{"formula": "Y₈Sn₃BiTe₄", "sg": "No. 166", "xc": "r2SCAN+rVV10", "energy above hull [meV/atom]": 2, "cohesive energy [eV/atom]": 4.93, "states at Fermi level [per eV per atom]": 0.18, "unenhanced Sommerfeld coefficient [mJ/(mol K²)]": 7.0, "density [g/cm³]": 6.19, "formation energy with spin-orbit coupling [eV/atom]": -1.322}
{"formula": "Sc₃Ni₄Sn₄", "sg": "No. 71", "xc": "r2SCAN", "energy above hull [meV/atom]": 152, "cohesive energy [eV/atom]": 4.40, "states at Fermi level [per eV per atom]": 0.57, "unenhanced Sommerfeld coefficient [mJ/(mol K²)]": 14.9, "density [g/cm³]": 7.08, "formation energy with spin-orbit coupling [eV/atom]": -0.425}